Computed values

According to PET-OMAD-S (machine-learned potential), Ga₆AuLa (P4/mmm) has a minimum optical phonon frequency ω_min at the Γ point (imaginary modes negative) of 30.62 cm-1.